DFT results

compound & space group & system & functional & result & experiment \\
\hline
TaNbFe$_{2}$Co$_{2}$Ga$_{2}$ & P$\bar{4}$m2, tetragonal & - & PBEsol+DMFT & Sommerfeld parameter γ 47.000 mJ/(mol K²) & - \\
Au$_{2}$SbF$_{8}$ & C2/m, monoclinic & - & r2SCAN+rVV10 & C$_{V}$ at 50 K 74 J/(mol K); C$_{V}$ at 100 K 138 J/(mol K); C$_{V}$ at 200 K 199 J/(mol K); C$_{V}$ at 298 K 229 J/(mol K); C$_{V}$ at 600 K 261 J/(mol K); C$_{V}$ at 1000 K 270 J/(mol K) & - \\
NaCl-type ZrAs & - & - & r2SCAN & formation energy relative to the convex hull 65 meV/atom; cohesion energy 5.55 eV per atom; Fermi-level density of states 0.50 per eV per atom; bare electronic specific heat coefficient γ 2.38 mJ/(mol K²); mass density 6.78 g/cc & - \\
Ti$_{3}$O & P$\bar{3}$1c, trigonal & - & r2SCAN & formation energy relative to the convex hull 6 meV/atom; cohesion energy 5.75 eV per atom; Fermi-level density of states 0.53 per eV per atom; bare electronic specific heat coefficient γ 4.96 mJ/(mol K²); mass density 4.91 g/cc & - \\
Sr$_{2}$CuRhO$_{6}$ & I4/m, tetragonal & - & r2SCAN & lattice vibrational entropy at 50 K 17 J/(mol K); lattice vibrational entropy at 100 K 63 J/(mol K); lattice vibrational entropy at 200 K 158 J/(mol K); lattice vibrational entropy at 298 K 234 J/(mol K); lattice vibrational entropy at 600 K 392 J/(mol K); lattice vibrational entropy at 1000 K 515 J/(mol K) & - \\
Hf3Fe2Au & P4/mmm & - & r2SCAN & formation energy relative to the convex hull 91 meV/atom; cohesion energy 5.57 eV per atom; Fermi-level density of states 0.56 per eV per atom; bare electronic specific heat coefficient γ 7.86 mJ/(mol K²); mass density 13.7 g/cc; formation energy per atom including spin-orbit coupling -0.286 eV per atom & - \\
Ag$_{4}$Au$_{5}$Sn & P4/mmm, tetragonal & - & r2SCAN & formation energy relative to the convex hull 58 meV/atom; cohesion energy 3.22 eV per atom; Fermi-level density of states 0.28 per eV per atom; bare electronic specific heat coefficient γ 6.5 mJ/(mol K²); mass density 13.9 g/cc; formation energy per atom including spin-orbit coupling -0.023 eV per atom & - \\
ScGaAl$_{2}$O$_{6}$ & C2/c, monoclinic & - & r2SCAN & C$_{V}$ at 50 K 13 J/(mol K); C$_{V}$ at 100 K 53 J/(mol K); C$_{V}$ at 200 K 126 J/(mol K); C$_{V}$ at 298 K 172 J/(mol K); C$_{V}$ at 600 K 224 J/(mol K); C$_{V}$ at 1000 K 240 J/(mol K) & - \\
Mn$_{8}$N & Fm$\bar{3}$m, cubic & - & PBEsol+DMFT & Sommerfeld parameter γ 35.361 mJ/(mol K²) & - \\
MgCu$_{5}$Zn$_{7}$ & Imm2, orthorhombic & - & r2SCAN & formation energy relative to the convex hull 26 meV/atom; cohesion energy 2.54 eV per atom; Fermi-level density of states 0.21 per eV per atom; bare electronic specific heat coefficient γ 6.2 mJ/(mol K²); mass density 7.49 g/cc & - \\
CoPd & Pmma, orthorhombic & - & PBEsol+DMFT & Sommerfeld parameter γ 80.62 mJ/(mol K²) & - \\
ScNb4Te8 & P63/mmc & - & r2SCAN+rVV10 & formation energy relative to the convex hull 0.0 meV/atom; cohesion energy 4.68 eV per atom; Fermi-level density of states 0.41 per eV per atom; bare electronic specific heat coefficient γ 12.5 mJ/(mol K²); mass density 6.92 g/cc; formation energy per atom including spin-orbit coupling -0.721 eV per atom & - \\
Fe$_{2}$Ge & P$\bar{6}$2m, hexagonal & - & PBEsol+DMFT & Sommerfeld parameter γ 108.63 mJ/(mol K²) & - \\
Zr2Te & Pnma & - & r2SCAN & formation energy relative to the convex hull 1 meV/atom; cohesion energy 5.29 eV per atom; Fermi-level density of states 0.63 per eV per atom; bare electronic specific heat coefficient γ 4.47 mJ/(mol K²); mass density 7.45 g/cc; formation energy per atom including spin-orbit coupling -0.734 eV per atom & - \\
TaVGaC & P$\bar{6}$m2, hexagonal & - & r2SCAN & formation energy relative to the convex hull 21 meV/atom; cohesion energy 6.33 eV per atom; Fermi-level density of states 0.37 per eV per atom; bare electronic specific heat coefficient γ 3.48 mJ/(mol K²); mass density 9.96 g/cc; formation energy per atom including spin-orbit coupling -0.563 eV per atom & - \\
Ti2MoWPt2Al10 & Fmm2 & at 5 GPa & PBEsol+DMFT & Sommerfeld parameter γ 22.51 mJ/(mol K²) & - \\
Sc$_{3}$Au$_{2}$Ga & P4/mmm, tetragonal & - & r2SCAN & formation energy relative to the convex hull 10 meV/atom; cohesion energy 4.42 eV per atom; Fermi-level density of states 0.56 per eV per atom; bare electronic specific heat coefficient γ 7.92 mJ/(mol K²); mass density 8.64 g/cc; formation energy per atom including spin-orbit coupling -0.812 eV per atom & - \\
EuMnSbF & P4/nmm, tetragonal & - & r2SCAN & C$_{V}$ at 50 K 36.0 J/(mol K); C$_{V}$ at 100 K 68.4 J/(mol K); C$_{V}$ at 200 K 89.6 J/(mol K); C$_{V}$ at 298 K 94.8 J/(mol K); C$_{V}$ at 600 K 98.4 J/(mol K); C$_{V}$ at 1000 K 99.2 J/(mol K) & - \\
NbO & Pm$\bar{3}$m, cubic & uniaxial strain ∥ [111]: +0.5% & PBEsol+DMFT & Sommerfeld parameter γ 2.580 mJ/(mol K²) & unstrained NbO (ordered defect NaCl, Pm-3m): Sommerfeld coefficient 2.48 mJ/(mol K²) \\
FeSN & Pmn2$_{1}$, orthorhombic & - & PBEsol+DMFT & Sommerfeld parameter γ 44.13 mJ/(mol K²) & - \\
Rb4LiMn3F12 & Im-3m & - & r2SCAN+U & formation energy relative to the convex hull 16 meV/atom; Fermi-level density of states 0.20 per eV per atom; bare electronic specific heat coefficient γ 9.2 mJ/(mol K²); mass density 4.25 g/cc & - \\
PdAu(100) & Pmma, orthorhombic & film 4.7 angstroms in thickness & PBEsol+DMFT & Sommerfeld parameter γ 2.928 mJ/(mol K²) & - \\
WIr & P4/mmm, tetragonal & - & PET-OMAD-S (machine-learned potential) & S(298.15 K) 72.62 J/(mol K) & - \\
SrIr$_{2}$Si$_{2}$ & I4/mmm, tetragonal & - & r2SCAN & cohesion energy 6.03 eV per atom; Fermi-level density of states 0.24 per eV per atom; bare electronic specific heat coefficient γ 2.85 mJ/(mol K²); mass density 9.84 g/cc; formation energy per atom including spin-orbit coupling -0.938 eV per atom & - \\